ZnMgSe$_2$ in #160, neodymium substituting for zinc (Nd$_{\mathrm{Zn}}$), growth conditions giving the lowest defect formation energy by r2SCAN+rVV10 with HSE06 band edges => ΔH$_f$ (E$_F$ = E$_{VBM}$ + E$_g$/2) 1.07 eV
Lu3BiSb2O6 in C2/m by r²SCAN => calculated energy band gap 0.00 eV
AgNaK$_2$Cl$_4$ in #74 by r2SCAN+rVV10 => zz component of the Na electric-field-gradient tensor in its principal axis system -0.32 ×10²¹ V/m², EFG asymmetry parameter η at the Na site 0.42, Na NQCC (absolute value) 0.792 MHz, maximum sodium nuclear quadrupole resonance (NQR) frequency 0.408 MHz, zz component of the Ag electric-field-gradient tensor in its principal axis system -2.17 ×10²¹ V/m², EFG asymmetry parameter η at the Ag site 0.18
Pd$_2$La$_5$Ge$_2$ in #64 by r²SCAN => average QTAIM atomic volume of La 24.6 Å³, average QTAIM atomic volume of Pd 33.1 Å³, average QTAIM atomic volume of Ge 30.6 Å³
Ca$_2$LiIO$_6$ in #148 by r²SCAN => ΔE$_{hull}$ 22 meV atom⁻¹, cohesive energy 4.40 eV atom⁻¹, density ρ 4.43 g/cc, ΔH$_f$ (incl. SOC) -1.986 eV atom⁻¹
VSnRb$_2$I$_6$ in #225 by HSE06 => maximum absolute local magnetic moment on V (atomic-sphere integration) 2.70 μ_B
Na$_2$CoAsO$_7$C in #11 by r2SCAN+U shifted to the HSE06 gap => long-wavelength refractive index 1.74, ε$_{inf}$ 3.01, index of refraction at 589 nm 1.77, long-wavelength birefringence 0.128, optical birefringence at 589 nm 0.138, Abbe number V$_d$ 26
GaAuSc in #187 by LDA => volume per atom 17.2 Å^3/atom
Li$_2$Te in #194 by HSEsol => calculated minimum vertical band gap 3.174 eV
GaBa$_3$S$_4$Br in #62 by HSE06 => calculated energy band gap 4.07 eV
NaSr$_2$O$_2$Br in #166 by r²SCAN (remark: doubtful) => orientationally averaged effective hole mass (harmonic average) 4.616 m_0
RuFeO$_4$ in #14, at 600 kelvin by r2SCAN+U => lattice thermal conductivity along the a axis 7.2 W/m-K, lattice thermal conductivity along the b axis 7.0 W/m-K, lattice thermal conductivity κ$_l$ in the c direction 7.8 W/m-K